CsAuBr3 perovskite (space group I4/mmm) was studied in PBE0, where its total magnetic moment equals 0.00 μB/formula unit.
LaErCu2Si2 (space group P-3m1) was studied in DFT (r2SCAN) (remark: another spin order may be lower), where its total magnetic moment equals 2.97 μB/formula unit.
Ir3Ni (space group R-3m) was studied in TM, where its total magnetic moment equals 0.37 μB/formula unit.
Within vdW-DF-C09, Co3Pt2Cu3Al8 (space group Pmm2) (remark: doubtful: the smearing may have much effect on the result; another spin order may be lower) is found to have a total magnetic moment of 0.67 μB/formula unit.
Within r2SCAN+rVV10, Ag5Se3 (space group P-1) is found to have a total magnetic moment of 0.00 μB/formula unit.
RbAgO (space group I4/mmm) was studied in hybrid DFT (HSE06), where its total magnetic moment equals 0.00 μB/formula unit.
Al2SiO5 (space group I41/amd) was studied in DFT-PBEsol, where its total magnetic moment equals 0.00 μB/formula unit.
MgNiF4 (space group Cmmm) was studied in DFT-PBEsol (remark: other calculations of this phase find no net moment), where its total magnetic moment equals 2.00 μB/formula unit.
Zr8N5 (space group P-4m2) was studied in DFT (r2SCAN), where its total magnetic moment equals 0.00 μB/formula unit.
CsTl2GaF6 (space group P-1) was studied in hybrid DFT (HSE06), where its total magnetic moment equals 0.00 μB/formula unit.
CuZnScO3 (space group R3m) was studied in DFT (r2SCAN), where its total magnetic moment equals 0.00 μB/formula unit.
FeCo2Ni (space group P4/mmm) was studied in DFT-PBE, where its total magnetic moment equals 6.12 μB/formula unit.
Within DFT-PBE, Th2S3 (space group Pnma) is found to have a total magnetic moment of 0.00 μB/formula unit.
Ni8PdAu3 (space group P-6m2) was studied in LAK (remark: another spin order may be lower), where its total magnetic moment equals 6.80 μB/formula unit.
Within hybrid DFT (HSE06), Ta2O3Br3 (space group P4/mmm) is found to have a total magnetic moment of 0.00 μB/formula unit.
Ta2VFe (space group P4/mmm) was studied in DFT (r2SCAN), where its total magnetic moment equals 0.03 μB/formula unit.
K2Mn3F8 (space group Cmmm) was studied in r2SCAN+U, where its total magnetic moment equals 0.00 μB/formula unit.
Within DFT (r2SCAN), Ge5SiAs4 (space group C2/m) is found to have a total magnetic moment of 0.00 μB/formula unit.
La5Ge4 (space group Pnma) was studied in r2SCAN+rVV10, where its total magnetic moment equals 0.9 μB/formula unit.
U3Si (space group I4/mcm) was studied in AM05, where its total magnetic moment equals 0.00 μB/formula unit.
Y4RuIn (space group F-43m) was studied in DFT (r2SCAN), where its total magnetic moment equals 0.00 μB/formula unit.
MnPdCoNi5 (space group Pmm2) was studied in DFT (r2SCAN) (remark: another spin order may be lower), where its total magnetic moment equals 9.18 μB/formula unit.
CsInBr4 (space group I-4) was studied in r2SCAN+rVV10, where its total magnetic moment equals 0.00 μB/formula unit.
Mn2Fe2Pd3 (space group Imm2) was studied in hybrid DFT (HSE06) (remark: another spin order may be lower), where its total magnetic moment equals 14.38 μB/formula unit.